First-principles data

DFT (r2SCAN) run on Li2BaGeSe2S2 (space group C2) finished: occupied Se 4p band center relative to the valence band maximum = -1.61 eV, per-atom electron population of the occupied S(3p) states = 5.0, occupied S 3p band center relative to the valence band maximum = -1.99 eV
r2SCAN+rVV10 run on spinel CdIn2Se4 finished: occupied Se 4p band center relative to the valence band maximum = -1.95 eV
r2SCAN+rVV10 run on CsRbHfBr6 (space group P-31c) finished: occupied Br 4p band center relative to the valence band maximum = -1.26 eV
DFT (r2SCAN) run on SrLaCuS3 (space group Pnma) finished: occupied S 3p band center relative to the valence band maximum = -2.93 eV